Calculated properties

Crystal & Space group & Theory & Result \\
\hline
RuO2 & P42/mnm & PET-OMAD-S (machine-learned potential) & cell volume 61.75 Å³; number of atoms in the cell 6 \\
Lu$_2$Sr$_3$O$_5$Te & P4/mmm, no. 123 & DFT-HSE06 & cell volume 209.3 Å³; number of atoms in the cell 11; volume per atom 19.03 Å³ \\
AuMnLaGe$_2$ & I$\bar{4}$m2, no. 119 & DFT-r2SCAN & cell volume 203.1 Å³; number of formula units Z 2 \\
Pt$_3$Pd$_3$Ta$_4$ & Cmmm, no. 65 & DFT-PBEsol & cell volume 313.2 Å³; number of formula units Z 2 \\